La5Ge3 (space group P63/mcm) by DFT (r2SCAN) → Curie temperature 201 K, mean field temperature 334 K, Curie Weiss temperature 310 K, magnon bandwidth 801 meV
LuSb2O4Cl (space group P4/mmm) by hybrid DFT (HSE06) → calculated least direct gap 2.45 eV, calculated band gap with spin-orbit coupling 1.78 eV, calculated least direct gap with spin-orbit coupling 2.42 eV
Ca2LaTaO6 (space group R-3) by hybrid DFT (HSE06) → calculated least direct gap 5.54 eV, calculated band gap with spin-orbit coupling 5.33 eV, calculated least direct gap with spin-orbit coupling 5.52 eV
Pb2SnSi3C6 (space group P1) by SevenNet-l3i5 (machine-learned potential) → bulk modulus 104 GPa
Mn5Fe7Pd2Ni2 (space group Pm) by DFT (PBEsol) (remark: doubtful) → density of states within about 0.4 eV of the Fermi level 1.090 states/eV per atom, spin polarisation near the Fermi level -9.46 %, largest spin moment on one atom 2.685 μB
CeErTe3 (space group Cmcm) by r2SCAN+rVV10 → energy of formation -1.69 eV per atom
UB4O8 (space group C2/c), T = 300 K by r2SCAN+U → lattice thermal conductivity within one 100 nm grain (a) 6.0 W/(m K), lattice thermal conductivity within one 100 nm grain (b) 8.0 W/(m K), lattice thermal conductivity within one 100 nm grain (c) 8.0 W/(m K)
MgCd3Se4 (space group P-43m) by r2SCAN + spin-orbit coupling → undoped carriers of each sign (900 K) 3e+15 per cm³
MoCr2Si6 (space group C222) by DFT (r2SCAN) → energy above hull 48 meV/atom, cohesive energy 4.80 eV/atom, density 5.56 g/cm³
Sr5Ta4O15 (space group P-3m1) by DFT (r2SCAN) → elastic constant (C11) 265 GPa, elastic constant (C12) 89.8 GPa, elastic constant (C13) 79.8 GPa, elastic constant (C33) 209 GPa, elastic constant (C44) 41.7 GPa, elastic constant (C14) 5.7 GPa
cubic SiGe(110)/cubic ruthenium disulfide (100) interface by r2SCAN+rVV10 → work of separation 1.93 J/m², shortest distance across 2.20 Å, interface dipole 0.391 eV
Sr3SnS4 (space group I4/mmm) by r2SCAN+rVV10 → electrons per atom (filled shells, Sn 5s) 1.9, band centre from the valence band top (filled shells, Sn 5s) -5.86 eV, electrons per atom (filled shells, Sn 5p) 1.7, electrons per atom (filled shells, S 3p) 5.2, band centre from the valence band top (filled shells, S 3p) -2.74 eV
Tb7MnI12 (space group R-3), T = 300 K by r2SCAN+rVV10 → frequency below which heat is carried in 100 nm grains (50%) 23 cm-1, frequency below which heat is carried in 100 nm grains (90%) 85 cm-1
hexagonal CdSe, zirconium-on-cadmium substitution (ZrCd), under the most favorable growth conditions for the defect by r2SCAN+rVV10 with HSE06 band edges (remark: further charges may be stable) → formation energy with Fermi level in mid gap 0.36 eV
CaAg5F8 (space group I-4) by DFT (r2SCAN) → electron density of states mass 9.8 m_e, effective density of conduction states at 300 K 7.7e+20 per cm³, distance to the next conduction band of its spin 1.12 eV, distance to the conduction bottom of the other spin 1.17 eV, hole mass 10 m_e, hole density of states mass 7.7 m_e
PdNi2Ge4 (space group R-3m), (0001) in-plane biaxial strain of +3% by DFT (r2SCAN) (remark: without LO-TO splitting) → top optical phonon 266 cm⁻¹